{"compound": "Pr3RuCl3", "space_group": "Pnma, No. 62", "method": "r2SCAN+rVV10", "remark": "4f moments left out; the magnetic order is undecided", "net magnetic moment [μB per formula unit]": 0.45}
{"compound": "LaSc2IrTe6", "space_group": "Cmc21", "method": "HSE", "magnetic moment per formula unit [μB]": 0.00}
{"compound": "BiSc17Ir6O36", "space_group": "P1", "method": "r2SCANh", "total spin moment per formula unit [μB]": 0.00}
{"compound": "Ba2Ag4O3", "space_group": "C2/m, No. 12", "method": "r²SCAN", "net magnetic moment [μB per formula unit]": 0.00}